Computed values

Ga2Si4O11 [P-1] / r²SCAN+rVV10 / cell volume: 227.1 Å³ / number of formula units Z: 1
trigonal HgHf₃B₅ [P-3m1] / DFT-r2SCAN / volume of the unit cell: 211.5 Å³ / number of formula units Z: 2 / volume per atom: 11.75 Å³
monoclinic CoCuBi₂O₆ [P2₁/m] / HSE06+D3 / unit cell volume: 258.2 Å³ / number of atoms in the cell: 20 / volume per atom: 12.91 Å³
orthorhombic NbHfSrBaO₆ [Pmmm] / DFT-PBE / unit cell volume (Z = 1): 140.7 Å³
hexagonal Fe₃Y₂Si [P6₃/mmc] / DFT-r2SCAN / unit cell volume (Z = 2): 199.2 Å³
tetragonal Pt₂CaSi₂ [P4/nmm] / DFT-r2SCAN / unit cell volume: 173.7 Å³ / number of atoms in the cell: 10
orthorhombic ZnSc₂Sb [Amm2] / PET-OMAD-S (machine-learned potential) / cell volume: 166.9 Å³ / number of atoms in the cell: 8 / volume per atom: 20.86 Å³
trigonal AlGaNAs [P3m1] / PET-OMAD-S (machine-learned potential) / cell volume: 132.2 Å³ / number of atoms in the cell: 8
tetragonal SiGe₅C₂ [P-42m] / DFT-PBEsol / unit-cell volume: 132.3 Å³ / number of atoms in the cell: 8 / volume per atom: 16.53 Å³
rhombohedral Pb₅Pt₂ [R-3m] / MS1 / unit cell volume (hexagonal axes, Z = 3): 553.1 Å³
tetragonal copper(II) oxide [P4₂/m] / r²SCAN+rVV10 / unit-cell volume (16 atoms): 158.1 Å³ / volume per atom: 9.880 Å³
orthorhombic Co₇Fe [Pmmm] / SevenNet-0 (machine-learned potential) / unit cell volume: 87.30 Å³ / number of formula units Z: 1
cubic HgNaRb₂F₆ [Fm-3m] / DFT (LDA) / cell volume: 632.2 Å³ / number of formula units Z: 4
tetragonal Ga₂RhNiLa [P4/nmm] / DFT-r2SCAN / unit cell volume: 179.5 Å³ / number of atoms in the cell: 10
CaFe2Si2 [I4/mmm] / HSE12 (remark: doubtful) / cell volume V: 172.2 Å³ / number of atoms in the cell: 10 / volume per atom: 17.22 Å³
Sc5Rh2In4 [Pbam] / DFT-r2SCAN / unit cell volume (Z = 2): 450.3 Å³ / volume per atom: 20.47 Å³